Computed values

| crystal | symmetry | theory | result |
|---|---|---|---|
| filled beta-manganese Mo₃Co₂N | - | r2SCAN | mean Bader basin volume (Mo) 13.4 Å³; mean Bader basin volume (Co) 12.3 Å³; mean Bader basin volume (N) 8.3 Å³ |
| Zr₄CoSi | No. 97 | r2SCAN | mean Bader basin volume (Zr) 18.3 Å³; mean Bader basin volume (Co) 19.1 Å³; mean Bader basin volume (Si) 22.1 Å³ |